Simulation summary

We ran MACE-MPA-0 (machine-learned potential) on rutile niobium dioxide and found that its unit cell volume is 73.36 Å³ and its number of formula units Z is 2. When Cr4NbTi (F-43m, no. 216) is calculated with MACE-MPA-0 (machine-learned potential), the unit cell volume is 331.0 Å³, the number of formula units Z is 4 and the volume per atom is 13.79 Å³. When AuNb3 (Cmmm, no. 65) is calculated with PET-MAD-S 1.6 (machine-learned potential), the unit cell volume (Z = 2) is 143.2 Å³. When AlAu2Ca (P63/mmc, no. 194) is calculated with SOGGA, the unit cell volume (8 atoms) is 159.7 Å³. When Pb2S2SnTe (P-3m1, no. 164) is calculated with DFT-r2SCAN, the unit cell volume is 170.6 Å³, the number of atoms in the cell is 6 and the volume per atom is 28.43 Å³. When BiI3Pb6Sb2 (C2/m, no. 12) is calculated with r2SCAN+rVV10, the unit cell volume is 863.0 Å³, the number of atoms in the cell is 24 and the volume per atom is 35.96 Å³. We ran rMS-RPBEl on Ag2BInS4 (I-4, no. 82) and found that its unit cell volume is 330.0 Å³ and its number of atoms in the cell is 16. We ran rigid-ion Morse (force field) on K2NiF4-type Ba2O4Zr and found that its unit cell volume is 238.5 Å³, its number of atoms in the cell is 14 and its volume per atom is 17.04 Å³. We ran r2SCAN+rVV10 on AsKSb (C2/m, no. 12) and found that its unit cell volume (Z = 4) is 388.7 Å³. We ran DFT-r2SCAN on I5InSn2 (I4/mcm, no. 140) and found that its unit cell volume (Z = 4) is 1243 Å³. When CdPb3Sn2Te6 (C2/m, no. 12) is calculated with MACE-MPA-0 (machine-learned potential), the unit cell volume is 801.3 Å³ and the number of atoms in the cell is 24. When Co4MoTa (P-3m1, no. 164) is calculated with DFT-r2SCAN, the unit cell volume (12 atoms) is 151.0 Å³ and the volume per atom is 12.58 Å³. When CdNa2Pb (F-43m, no. 216) is calculated with PET-OMat-S (machine-learned potential), the unit cell volume (16 atoms) is 424.7 Å³. We ran r2SCAN+rVV10 on Sb2V3 (P21/m, no. 11) and found that its unit cell volume is 180.7 Å³ and its number of atoms in the cell is 10. When Ni2P2Y (P4/nmm, no. 129) is calculated with DFT (LDA), the unit cell volume is 136.0 Å³, the number of atoms in the cell is 10 and the volume per atom is 13.60 Å³. We ran DFT-PBEsol on Ge4SSeTe2 (C2/m) and found that its unit cell volume is 364.4 Å³ and its number of atoms in the cell is 16. We ran DFT-PBE on dolomite CaMg(CO3)2 (R-3) and found that its unit cell volume (hexagonal axes, 30 atoms) is 331.5 Å³ and its volume per atom is 11.05 Å³. When GeHf2NbO8 (Pmm2, no. 25) is calculated with PET-OMat-S (machine-learned potential), the unit cell volume (12 atoms) is 134.2 Å³. We ran non-SCC DFTB (tight binding) on high tridymite (silica) and found that its unit cell volume is 194.6 Å³, its number of atoms in the cell is 12 and its volume per atom is 16.21 Å³. We ran DFT-r2SCAN on GeSc4Sn3 (Pmm2, no. 25) and found that its unit cell volume (8 atoms) is 181.3 Å³. When Hg4Cd3Se2Te5 (R3m) is calculated with DFT-r2SCAN, the unit cell volume (hexagonal axes, Z = 3) is 1411 Å³ and the volume per atom is 33.59 Å³. When CaCd5As4 (P-3m1) is calculated with PET-MAD-S 1.6 (machine-learned potential), the unit cell volume is 237.1 Å³, the number of atoms in the cell is 10 and the volume per atom is 23.71 Å³. We ran DFT-HSE06 on CdGe2Se2 (P-3m1) and found that its unit cell volume (Z = 1) is 125.7 Å³. When Ga2PAs (F-43m) is calculated with revPBE+D3, the unit cell volume is 1416 Å³ and the number of formula units Z is 16. We ran DFT-PBEsol on BaCaSbH (P-6m2) and found that its unit cell volume is 109.1 Å³ and its number of formula units Z is 1. We ran DFT-r2SCAN on Sr2Co2O5 (Ima2) and found that its unit cell volume is 479.2 Å³, its number of atoms in the cell is 36 and its volume per atom is 13.31 Å³. We ran r2SCAN+rVV10 on manganese iodide (P-3m1, no. 164) and found that its unit cell volume (Z = 1) is 100.1 Å³ and its volume per atom is 33.35 Å³. When GeN2Sn (I-42d, no. 122) is calculated with AM05, the unit cell volume is 231.4 Å³ and the number of formula units Z is 4. When beta-AgI3O8 is calculated with r2SCAN+rVV10, the unit cell volume is 1498 Å³ and the number of formula units Z is 8. We ran DFT-r2SCAN on hafnium monosilicide (Cmmm, no. 65) and found that its unit cell volume is 70.04 Å³ and its number of formula units Z is 2. When Cu6Pt (R-3m, no. 166) is calculated with GFN1-xTB (tight binding), the unit cell volume (hexagonal axes, Z = 3) is 304.1 Å³. We ran DFT-r2SCAN on BiLa4S7 (P-4m2, no. 115) and found that its unit cell volume is 290.9 Å³, its number of formula units Z is 1 and its volume per atom is 24.24 Å³.